compound & functional & remark & film electronic permittivity (out-of-plane) \\
\hline
tellurium dioxide (110) [P4$_{1}$2$_{1}$2] on cobalt disilicide (111) [Fm$\bar{3}$m], which rearranged & r2SCAN+rVV10 & this method missed its lab check & 5.02 \\